{"compound": "InGeS(0001) surface", "space_group": "R-3m, No. 166", "method": "r²SCAN+rVV10", "surface ionisation energy [eV]": 5.71}
{"compound": "FeOCl-type titanium nitride bromide", "system": "titanium vacancy (V(Ti))", "method": "r²SCAN+rVV10 with HSE06 band edges", "(2+/4−) CTL above the VBM [eV]": 0.97, "(2+/4−) CTL below the CBM [eV]": 0.63}
{"compound": "perite PbBiO2Cl", "method": "r2SCAN meta-GGA", "electric field gradient Vzz at O [×10²¹ V/m²]": 3.18, "quadrupole asymmetry parameter for oxygen": 0.96, "magnitude of CQ(O) [MHz]": 1.97, "highest nuclear quadrupole resonance frequency of oxygen [MHz]": 0.525, "electric field gradient Vzz at Cl [×10²¹ V/m²]": 0.50, "quadrupole asymmetry parameter for chlorine": 0.15}
{"compound": "P4/nmm SnO (001) on Cmcm Ta3N5 (110)", "method": "r²SCAN+rVV10", "separation work [J/m^2]": 0.57, "shortest interatomic distance across the interface [angstrom]": 2.36, "interfacial dipole [eV]": -0.15}
{"compound": "CaIrAl", "space_group": "Pbcm, No. 57", "method": "r2SCAN meta-GGA", "DOS at the Fermi level (SOC included) [per eV per atom]": 0.39, "cohesive energy including spin-orbit coupling [eV atom⁻¹]": 4.72}
{"compound": "Ca2ZrO4", "space_group": "Pbam", "system": "interstitial H", "method": "HSE06 hybrid DFT", "(+/−) CTL above the VBM [eV]": 3.64, "(+/−) CTL below the CBM [eV]": 1.83}
{"compound": "magnesium selenate", "space_group": "Cmcm, No. 63", "system": "chlorine substitutional on oxygen (Cl(O)), 8f (0, 0.24, 0.04), at equilibrium with the competing phases the host would decompose into", "method": "r²SCAN with HSE06 band edges", "formation energy with the Fermi level at midgap [eV]": 3.45}
{"compound": "Sr2CaZn9", "space_group": "C2/m", "system": "(100) surface, 4.5 Å film", "method": "r2SCAN meta-GGA", "mean nearest-neighbour distance [angstrom]": 2.714, "slab thickness between the outermost nuclei [angstrom]": 3.597, "shortest nearest-neighbor distance [angstrom]": 2.491}
{"compound": "Mg2FeIrGe2", "space_group": "Ibam", "method": "r2SCAN meta-GGA", "density of states at the Fermi energy [per eV per atom]": 0.20}
{"compound": "CrMnRhGe", "space_group": "F-43m", "method": "r2SCAN meta-GGA", "Re εr at 633 nm wavelength": 13, "imaginary part of the dielectric constant at a wavelength of 633 nm": 18}
{"compound": "Ta6CrMn5", "space_group": "Cmmm, No. 65", "method": "r2SCAN meta-GGA", "density of states at the Fermi energy [per eV per atom]": 0.48}
{"compound": "PbY3O6", "space_group": "R-3, No. 148", "method": "r2SCAN meta-GGA", "formation energy relative to the convex hull [meV per atom]": 61, "cohesion energy [eV atom⁻¹]": 6.35, "crystal density [g/cc]": 6.14, "ΔHf (incl. SOC) [eV atom⁻¹]": -3.097}
{"compound": "full-Heusler Co2MnSi", "method": "r²SCAN+D4", "local spin moment on Co [μB]": 1.09, "local spin moment on Mn [μB]": 3.07, "measured": "ordered moment 0.75 μB (Heusler, for Co), ordered moment 3.57 μB (Heusler, for Mn)"}
{"compound": "HfCuAl", "space_group": "P-6m2", "method": "r2SCAN meta-GGA", "density of states at the Fermi energy [per eV per atom]": 0.47}
{"compound": "Fe2SnP", "space_group": "Pmmn", "method": "r2SCAN meta-GGA", "C11 [GPa]": 115, "C12 [GPa]": 64.4, "C13 [GPa]": 56.8, "C22 [GPa]": 193, "C23 [GPa]": 61.5, "C33 [GPa]": 178}
{"compound": "SrP4", "space_group": "P21/c, No. 14", "method": "r²SCAN+rVV10", "C11 [GPa]": 82.8, "C12 [GPa]": 38.8, "C13 [GPa]": 40.3, "C22 [GPa]": 58.4, "C23 [GPa]": 38.0, "C33 [GPa]": 82.8}